Calculated properties

GGA-PBEsol run on CaGe2Al2 (P4/nmm) finished: volume of the unit cell (10 atoms) = 207.8 Å³
r²SCAN run on NbP3O10 (P1) finished: cell volume (Z = 2) = 428.4 Å³, volume per atom = 15.30 Å³
HSE run on CaSn2S3 (I4/mmm) finished: volume of the unit cell = 290.7 Å³, number of atoms in the cell = 12
r²SCAN run on TiMo2Pt (P4_2/mmc) finished: unit-cell volume (Z = 2) = 124.5 Å³
GGA-PBEsol run on In5Ge (P2/m) finished: volume of the conventional unit cell (Z = 1) = 146.9 Å³, volume per atom = 24.48 Å³
GGA-PBEsol run on InBiSe2 (C2/c) finished: volume of the unit cell (Z = 4) = 444.3 Å³
PET-OMat-S (machine-learned potential) run on InAlAsSb (Pmm2) finished: unit cell volume = 94.34 Å³, number of formula units Z = 1
r2SCAN+rVV10 run on Rb3Tl7Bi4 (C2/m) finished: conventional cell volume (28 atoms) = 985.6 Å³